Formula & Space group & Method & Absorption of a small sphere in water (400 to 700 nm) [μm²/μm³] & Absorption of a small sphere in water (700 to 1350 nm) [μm²/μm³] \\
\hline
tetragonal Ag2ScCa2 & P4/mbm & r2SCAN & 29 & 5.5 \\
LaNiIr2 & R-3m & r2SCAN & 13 & 3.0 \\
CuAu8Ga2 & C2/m & r2SCAN & 21 & 3.6 \\
tetragonal SnNi12Sb3 & P4/mmm & r2SCAN & 21 & 3.1 \\
tetragonal NaFr2I & P4/mmm & r²SCAN+rVV10 & 20 & 30 \\
tetragonal Zn12Cr & I4/mmm & r2SCAN & 7.7 & 3.0 \\
tetragonal Pd2NbTi3 & P4/mmm & r2SCAN & 16 & 3.9 \\
Ca4Ag2AuIn & R-3m & r2SCAN & 38 & 3.8 \\
tetragonal PdCa2SrBa & P4/mmm & r2SCAN & 45 & 8.9 \\
tetragonal PdCo2V2 & P4/mbm & r2SCAN & 6.8 & 3.1 \\
orthorhombic RhNiCrMo & Pmmm & r2SCAN & 7.1 & 2.8 \\
tetragonal ZnPt6Rh & P4/mmm & r2SCAN & 12 & 2.6 \\
LaCrAl5 & P4/mmm & r2SCAN & 14 & 3.6 \\
monoclinic MoNbS3 & P21/m & r2SCAN & 10 & 6.1 \\
rhombohedral Mg9La2Ba & R-3m & r2SCAN & 20 & 5.3 \\
tetragonal Ru4LuB4 & I41/acd & r2SCAN & 11 & 3.4 \\